First-principles data

| compound | space group | case | functional | result |
|---|---|---|---|---|
| BaAl2Ti2O8 | P-3 | at 600 K | DFT (r2SCAN) | frequency below which heat is carried (50%) 72 cm-1; frequency below which heat is carried (90%) 362 cm-1 |
| potassium copper phosphate | Cmce, #64 | temp. 600 K | DFT (r2SCAN) | frequency below which heat is carried (50%) 54 cm-1; frequency below which heat is carried (90%) 283 cm-1 |
| GeSi | C2/m, #12 | temp. 600 K | DFT (r2SCAN) | frequency below which heat is carried (50%) 54 cm-1; frequency below which heat is carried (90%) 118 cm-1 |
| TbPtSb | F-43m, #216 | temp. 300 K | DFT (r2SCAN) | frequency below which heat is carried (50%) 52 cm-1; frequency below which heat is carried (90%) 141 cm-1 |
| MnIrS3 | R-3 | at 300 K | DFT (r2SCAN) | frequency below which heat is carried (50%) 46 cm-1; frequency below which heat is carried (90%) 118 cm-1 |
| Rb2Cu2TiS4 | P42/mcm, #132 | temp. 600 K | DFT (r2SCAN) | frequency below which heat is carried (50%) 43 cm-1; frequency below which heat is carried (90%) 120 cm-1 |
| Y2ZnTiO6 | R3, #146 | temp. 300 K | DFT (r2SCAN) | frequency below which heat is carried (50%) 62 cm-1; frequency below which heat is carried (90%) 148 cm-1 |
| BiScIn2O6 | R3, #146 | temp. 300 K | DFT (r2SCAN) | frequency below which heat is carried (50%) 41 cm-1; frequency below which heat is carried (90%) 144 cm-1 |
| O3-nickel(IV) oxide | - | temp. 600 K | r²SCAN+U+rVV10 | frequency below which heat is carried (50%) 183 cm-1; frequency below which heat is carried (90%) 345 cm-1 |
| AlSe | C2/m | at 300 K | r²SCAN+rVV10 | frequency below which heat is carried (50%) 55 cm-1; frequency below which heat is carried (90%) 112 cm-1 |
| Tb2Cu(SO4)2(OH)4 | P21/c, #14 | temp. 300 K | DFT (r2SCAN) | frequency below which heat is carried (90%) 111 cm-1 |
| V3O2F5 | Immm, #71 | temp. 600 K | r²SCAN+U | frequency below which heat is carried (50%) 52 cm-1; frequency below which heat is carried (90%) 209 cm-1 |
| yttrium sesquioxide | R-3c, #167 | temp. 300 K | DFT (r2SCAN) | frequency below which heat is carried (50%) 69 cm-1; frequency below which heat is carried (90%) 185 cm-1 |
| Bi7O5F11 | C2, #5 | temp. 300 K | DFT (r2SCAN) | frequency below which heat is carried (50%) 30 cm-1; frequency below which heat is carried (90%) 173 cm-1 |
| L12 Cu3Ag | - | temp. 300 K | DFT (r2SCAN) | frequency below which heat is carried (50%) 75 cm-1; frequency below which heat is carried (90%) 153 cm-1 |
| La2PdO4 | P4/ncc, #130 | temp. 600 K | DFT (r2SCAN) | frequency below which heat is carried (50%) 47 cm-1; frequency below which heat is carried (90%) 131 cm-1 |
| Gd2MoO6 | I41/acd, #142 | temp. 600 K | DFT (r2SCAN) | frequency below which heat is carried (50%) 138 cm-1; frequency below which heat is carried (90%) 528 cm-1 |
| silicon(IV) sulfide | Pna21, #33 | temp. 300 K | DFT (r2SCAN) | frequency below which heat is carried (50%) 61 cm-1; frequency below which heat is carried (90%) 198 cm-1 |
| L12 Ni3Cu | - | temp. 600 K | DFT (r2SCAN) | frequency below which heat is carried (50%) 159 cm-1; frequency below which heat is carried (90%) 221 cm-1 |
| GeTe2 | I-42d | at 600 K | r²SCAN+rVV10 | frequency below which heat is carried (50%) 29 cm-1; frequency below which heat is carried (90%) 80 cm-1 |
| Al2SeO6 | Pnnm, #58 | temp. 300 K | DFT (r2SCAN) | frequency below which heat is carried (50%) 109 cm-1; frequency below which heat is carried (90%) 256 cm-1 |
| Dy3ReO7 | C2221 | at 300 K | DFT (r2SCAN) | frequency below which heat is carried (50%) 50 cm-1; frequency below which heat is carried (90%) 160 cm-1 |
| Ba2InOsO6 | Fm-3m, #225 | temp. 600 K | DFT (r2SCAN) | frequency below which heat is carried (50%) 77 cm-1; frequency below which heat is carried (90%) 216 cm-1 |
| Sr2RuNbO6 | I4/m, #87 | temp. 600 K | DFT (r2SCAN) | frequency below which heat is carried (50%) 110 cm-1; frequency below which heat is carried (90%) 328 cm-1 |
| Ce3AgGeS7 | P63, #173 | temp. 600 K | DFT (r2SCAN) | frequency below which heat is carried (50%) 41 cm-1; frequency below which heat is carried (90%) 90 cm-1 |
| HgZnSe2 | Pmn21, #31 | temp. 300 K | r²SCAN+rVV10 | frequency below which heat is carried (50%) 64 cm-1; frequency below which heat is carried (90%) 100 cm-1 |
| Dy2SnS5 | Pbam, #55 | temp. 600 K | DFT (r2SCAN) | frequency below which heat is carried (50%) 48 cm-1; frequency below which heat is carried (90%) 147 cm-1 |
| LiAlSi2O6 | C2/c | at 300 K | DFT (r2SCAN) | frequency below which heat is carried (50%) 96 cm-1; frequency below which heat is carried (90%) 428 cm-1 |
| Sr-åkermanite (Sr2MgSi2O7) | P-421m | at 300 K | DFT (r2SCAN) | frequency below which heat is carried (50%) 54 cm-1; frequency below which heat is carried (90%) 333 cm-1 |
| BiRuSe | P21/c, #14 | temp. 300 K | DFT (r2SCAN) | frequency below which heat is carried (50%) 45 cm-1; frequency below which heat is carried (90%) 97 cm-1 |
| Ba4As2S | I-42d, #122 | temp. 300 K | r²SCAN+rVV10 | frequency below which heat is carried (50%) 30 cm-1; frequency below which heat is carried (90%) 86 cm-1 |
| PbFCl-type terbium oxide chloride | - | temp. 600 K | DFT (r2SCAN) | frequency below which heat is carried (50%) 87 cm-1; frequency below which heat is carried (90%) 442 cm-1 |